First-principles data

Crystal	Space group	Method	Result
CuGaHg₂S₃Te	P1	BEEF-vdW	unit cell volume (Z = 1) 205.0 Å³; volume per atom 25.63 Å³
LiOs₂	P-3m1	DFT (r2SCAN)	unit cell volume 42.96 Å³; number of atoms in the cell 3
Zn3GaO4	I-42m	DFT (r2SCAN)	unit cell volume 194.7 Å³; number of atoms in the cell 16
RuCu3Al4	P4/mmm	DFT (r2SCAN)	unit cell volume 103.8 Å³; number of atoms in the cell 8; volume per atom 12.98 Å³
Al₃BN₄	Imm2	PET-OMat-S (machine-learned potential)	unit cell volume (Z = 2) 154.2 Å³
Pt₅Sn	C2/m	MS1	unit cell volume 186.1 Å³; number of atoms in the cell 12
Hf8FeCoZn2	I4/mmm	DFT (PBEsol)	unit cell volume 432.3 Å³; number of atoms in the cell 24
PdS₂Se₄Ta₂	C2/m	r2SCAN+rVV10	unit cell volume (Z = 2) 382.3 Å³
MgMo₂N₄Zn	P-3m1	DFT (r2SCAN)	unit cell volume 79.03 Å³; number of formula units Z 1; volume per atom 9.878 Å³
BPdPt	P2/m	DFT (r2SCAN)	unit cell volume 77.46 Å³; number of atoms in the cell 6
Ca₂SSe	R-3m	DFT (LDA)	unit cell volume (hexagonal axes, 12 atoms) 274.6 Å³; volume per atom 22.88 Å³
AgCuLa₂Mg₂P₄	Cm	DFT (PBEsol)	unit cell volume (20 atoms) 413.2 Å³; volume per atom 20.66 Å³
C10H18BrNO4S	P21	r2SCAN+rVV10	unit cell volume (Z = 2) 621.6 Å³
Sc2InS	R-3m	DFT (r2SCAN)	unit cell volume (hexagonal axes) 250.4 Å³; number of formula units Z 3
BTa	Cmcm	DFT (r2SCAN)	unit cell volume (Z = 4) 89.76 Å³; volume per atom 11.22 Å³
AsBrK₂Li₂	R3m	DFT (PBE)	unit cell volume (hexagonal axes, Z = 3) 617.2 Å³; volume per atom 34.29 Å³